compound  space group  theory  result
Ti3Ru2Ag  P4/mmm  DFT-r2SCAN  distance to the convex hull 93 meV/atom; cohesive energy 5.40 eV per atom; N(E_F) 0.70 per eV per atom; γ_band 9.84 mJ/(mol K²); density 8.16 g/cm^3
orthorhombic Ba1 Ca1 Pd1  Pmma  r2SCAN+rVV10  distance to the convex hull 58 meV/atom; cohesive energy 3.38 eV per atom; N(E_F) 0.29 per eV per atom; γ_band 2.07 mJ/(mol K²); density 4.60 g/cm^3
orthorhombic Eu2 Ga4 Pd1 Rh1  Amm2  DFT-r2SCAN  distance to the convex hull 36 meV/atom; cohesive energy 3.86 eV per atom; N(E_F) 0.76 per eV per atom; γ_band 14.40 mJ/(mol K²); density 8.18 g/cm^3
Ni3Pt2  P21/m  DFT-r2SCAN  distance to the convex hull 94 meV/atom; cohesive energy 5.08 eV per atom; N(E_F) 0.76 per eV per atom; γ_band 9.00 mJ/(mol K²); density 14.61 g/cm^3; spin-orbit-corrected formation energy per atom -0.015 eV per atom
monoclinic La8 Pd1 Rh2 Ru1  P2/m  DFT-r2SCAN  distance to the convex hull 53 meV/atom; cohesive energy 4.88 eV per atom; N(E_F) 0.91 per eV per atom; γ_band 25.9 mJ/(mol K²); density 6.34 g/cm^3
orthorhombic Co1 Ir1 Pt1 Ti1  Pmmm  DFT-r2SCAN  distance to the convex hull 0.0 meV/atom; cohesive energy 6.25 eV per atom; N(E_F) 0.40 per eV per atom; γ_band 3.80 mJ/(mol K²); density 14.85 g/cm^3; spin-orbit-corrected formation energy per atom -0.695 eV per atom
hexagonal Al3 Au1 Ge2 Sr3  P-62m  DFT-r2SCAN  distance to the convex hull 62 meV/atom; cohesive energy 3.60 eV per atom; N(E_F) 0.17 per eV per atom; γ_band 3.69 mJ/(mol K²); density 5.41 g/cm^3; spin-orbit-corrected formation energy per atom -0.570 eV per atom
Hf2TaB6  P6/mmm  DFT-r2SCAN  distance to the convex hull 15 meV/atom; cohesive energy 7.37 eV per atom; N(E_F) 0.19 per eV per atom; γ_band 3.96 mJ/(mol K²); density 11.6 g/cm^3; spin-orbit-corrected formation energy per atom -0.945 eV per atom
rhombohedral Cr3 Ga1 Ta2  R-3m  DFT-r2SCAN  distance to the convex hull 88 meV/atom; cohesive energy 4.93 eV per atom; N(E_F) 0.61 per eV per atom; γ_band 8.64 mJ/(mol K²); density 11.69 g/cm^3; spin-orbit-corrected formation energy per atom -0.070 eV per atom
rhombohedral Ga2 In1 Mg4  R-3m  DFT-r2SCAN  distance to the convex hull 79 meV/atom; cohesive energy 2.21 eV per atom; N(E_F) 0.28 per eV per atom; γ_band 4.62 mJ/(mol K²); density 3.89 g/cm^3
tetragonal Al3 Co2 Ti1  P4/mmm  DFT-r2SCAN  distance to the convex hull 40 meV/atom; cohesive energy 4.64 eV per atom; N(E_F) 0.45 per eV per atom; γ_band 6.42 mJ/(mol K²); density 5.28 g/cm^3
Ac4Ir2Se  R-3m  r2SCAN+rVV10  distance to the convex hull 0.0 meV/atom; cohesive energy 5.86 eV per atom; N(E_F) 0.18 per eV per atom; γ_band 3.01 mJ/(mol K²); density 9.74 g/cm^3; spin-orbit-corrected formation energy per atom -1.075 eV per atom
orthorhombic Bi1 Pt10 Y1  Pmmm  DFT-r2SCAN  distance to the convex hull 48 meV/atom; cohesive energy 5.64 eV per atom; N(E_F) 0.68 per eV per atom; γ_band 19.2 mJ/(mol K²); density 17.12 g/cm^3; spin-orbit-corrected formation energy per atom -0.321 eV per atom
orthorhombic Eu1 Y3  Imm2  DFT-r2SCAN  distance to the convex hull 26 meV/atom; cohesive energy 3.61 eV per atom; N(E_F) 0.66 per eV per atom; γ_band 6.20 mJ/(mol K²); density 4.98 g/cm^3
hexagonal Ge3 S1 Sc5  P6_3/mcm  DFT-r2SCAN  distance to the convex hull 0.0 meV/atom; cohesive energy 5.06 eV per atom; N(E_F) 0.60 per eV per atom; γ_band 12.69 mJ/(mol K²); density 4.58 g/cm^3
rhombohedral Ag2 In1 Mg4 Pd1  R-3m  DFT-r2SCAN  distance to the convex hull 22 meV/atom; cohesive energy 2.70 eV per atom; N(E_F) 0.28 per eV per atom; γ_band 5.28 mJ/(mol K²); density 6.03 g/cm^3
CaSc2Au2  P4/mbm  DFT-r2SCAN  distance to the convex hull 108 meV/atom; cohesive energy 4.06 eV per atom; N(E_F) 0.83 per eV per atom; γ_band 9.80 mJ/(mol K²); density 7.78 g/cm^3; spin-orbit-corrected formation energy per atom -0.696 eV per atom
monoclinic Ir2 Mg1 Sc8  C2/m  DFT-r2SCAN  distance to the convex hull 76 meV/atom; cohesive energy 4.82 eV per atom; N(E_F) 0.85 per eV per atom; γ_band 22.0 mJ/(mol K²); density 5.24 g/cm^3; spin-orbit-corrected formation energy per atom -0.442 eV per atom
orthorhombic Ga1 In1 La1  Imma  DFT-r2SCAN  distance to the convex hull 51 meV/atom; cohesive energy 3.75 eV per atom; N(E_F) 0.47 per eV per atom; γ_band 3.33 mJ/(mol K²); density 6.66 g/cm^3
YCuZnSi2  I-4m2  DFT-r2SCAN  distance to the convex hull 41 meV/atom; cohesive energy 4.27 eV per atom; N(E_F) 0.26 per eV per atom; γ_band 3.10 mJ/(mol K²); density 5.59 g/cm^3
tetragonal Al2 Cr3 Fe1  P4mm  DFT-r2SCAN  distance to the convex hull 130 meV/atom; cohesive energy 3.77 eV per atom; N(E_F) 0.40 per eV per atom; γ_band 5.70 mJ/(mol K²); density 5.61 g/cm^3
orthorhombic Ba3 In1 Zn10  Immm  DFT-r2SCAN  distance to the convex hull 113 meV/atom; cohesive energy 1.85 eV per atom; N(E_F) 0.40 per eV per atom; γ_band 13.3 mJ/(mol K²); density 6.24 g/cm^3
orthorhombic Ni1 Pt3 V2  Pmm2  DFT-r2SCAN  distance to the convex hull 24 meV/atom; cohesive energy 5.71 eV per atom; N(E_F) 0.63 per eV per atom; γ_band 8.94 mJ/(mol K²); density 15.08 g/cm^3; spin-orbit-corrected formation energy per atom -0.525 eV per atom
rhombohedral Ca1 Cr4 O8  R-3m  r2SCAN+U  distance to the convex hull 108 meV/atom; N(E_F) 0.32 per eV per atom; γ_band 9.8 mJ/(mol K²); density 3.88 g/cm^3